Computed values

[r2SCAN+rVV10] C12H18Br4 in Cc, no. 9, small hole polaron: trapping energy = 0.18 eV, height of the level above the top of the valence band = 0.43 eV, strain energy of the distorted lattice = 0.25 eV
[r2SCAN] Ge2HfO6 in C2/c, no. 15, small hole polaron: trapping energy = 0.87 eV, height of the level above the top of the valence band = 2.86 eV, strain energy of the distorted lattice = 1.99 eV, hopping barrier = 0.31 eV
[r2SCAN] Ba5O15Ta4 in P-3m1, no. 164, small hole polaron: trapping energy = 0.68 eV, height of the level above the top of the valence band = 2.08 eV, strain energy of the distorted lattice = 1.40 eV
[r2SCAN] copper selenophosphate (Cu3PSe4) in I-42m, no. 121, small hole polaron (remark: no self-trapped carrier was found): trapping energy = 0.00 eV